Computed values

r2SCAN run on BaPd2SnSb(010) slab [P21/m], 4.7 Å thick finished: surface energy per unit area = 0.71 J m⁻²
r2SCAN run on Ti3PtC [R-3c], (11-20) surface finished: surface energy per unit area = 2.50 J m⁻²
r2SCAN run on AgIn(SeO4)2 [C2/m], (10-1) surface finished: surface energy per unit area = 0.37 J m⁻²
r2SCAN run on B20 PdAl(100) slab, PdAl termination above PdAl finished: surface energy per unit area = 1.52 J m⁻²
r²SCAN+rVV10 run on KSbTeSe(110) slab [P21/m] finished: surface energy per unit area = 0.27 J m⁻²
r2SCAN run on DyPt2In(10-16) slab [P63/mmc] finished: surface energy per unit area = 1.33 J m⁻²
r2SCAN run on Th2Al3Si4(021) slab [Cmce] finished: surface energy per unit area = 0.99 J m⁻²
r²SCAN+rVV10 run on AgSn2Se3 [C2/m], (11-2) surface finished: surface energy per unit area = 0.45 J m⁻²
r2SCAN run on MnAl2Si [P63/mmc], (0001) surface finished: surface energy per unit area = 1.57 J m⁻²
r2SCAN run on Ba5Ga4Se10 [Fmm2], (101) surface finished: surface energy per unit area = 0.39 J m⁻²
r2SCAN run on NaNdF4(01-12) slab [P3] finished: surface energy per unit area = 0.76 J m⁻²
r2SCAN run on BaV13O18 [R-3], (10-11) surface finished: surface energy per unit area = 1.64 J m⁻²
r2SCAN run on L10 NiPt(001) slab [P4/mmm] finished: surface energy per unit area = 2.37 J m⁻²
r2SCAN run on TiV5(011) slab [P-1] finished: surface energy per unit area = 2.50 J m⁻²
r²SCAN+D3(BJ)+SOC run on SrCuGe(11-20) slab [P-6m2], 6.2 Å thick (remark: doubtful: it includes the strain energy of another functional's geometry) finished: surface energy per unit area = 1.15 J m⁻²
r2SCAN run on Tl2HfTe3(100) slab [P21/m] finished: surface energy per unit area = 0.13 J m⁻²
r2SCAN run on BiOSe(103) slab [I4/mmm], OSe termination above 2 Bi finished: surface energy per unit area = 0.45 J m⁻²
r²SCAN+U run on Tl3Ni4InO14(10-14) slab [R-3m], spin polarization neglected finished: surface energy per unit area = 1.85 J m⁻²
PBEsol run on CaLa2Ni4Ga2(010) slab [C2/m], 8.3 Å thick finished: surface energy per unit area = 1.33 J m⁻²
r2SCAN run on In2TeSe(10-17) slab [P-6m2] (remark: may be polar) finished: surface energy per unit area = 0.40 J m⁻²
r²SCAN+rVV10 run on Sr2Ga(112) slab [Pnma] finished: surface energy per unit area = 0.66 J m⁻²
r2SCAN run on MgSiAs2 (magnesium silicon arsenide) [Pna21], (100) surface finished: surface energy per unit area = 0.66 J m⁻²
r2SCAN run on TiIr2(11-2) slab [C2/m] finished: surface energy per unit area = 2.52 J m⁻²
r2SCAN run on MgCdS2(001) slab [P-4m2] finished: surface energy per unit area = 0.69 J m⁻²
r²SCAN+rVV10 run on Ti4Zn2N [Fd-3m], (331) surface finished: surface energy per unit area = 2.43 J m⁻²
HSE06 run on InGa3PSb3(010) slab [P1], 6.4 Å thick (remark: doubtful: it includes the strain energy of another functional's geometry) finished: surface energy per unit area = 0.50 J m⁻²
r2SCAN run on K3Er2IrS6(130) slab [C2/m] finished: surface energy per unit area = 0.62 J m⁻²
r²SCAN+U run on PbNiF6(01-12) slab [R-3], F termination above 2 F finished: surface energy per unit area = 0.46 J m⁻²
r2SCAN run on NaInW2O8 [P2/c], (100) surface, ending in half a plane of Na over O finished: surface energy per unit area = 0.59 J m⁻²
r2SCAN run on Ti3NbN4(10-11) slab [P63/mmc] finished: surface energy per unit area = 2.16 J m⁻²
r²SCAN+rVV10 run on keutschite (AgCu2AsS4), (211) surface (remark: may be polar) finished: surface energy per unit area = 0.57 J m⁻²
CHGNet 0.3.0 (machine-learned potential) run on TiTaMo3 [Fmm2], (110) surface, 10.4 Å film finished: surface energy per unit area = 2.11 J m⁻²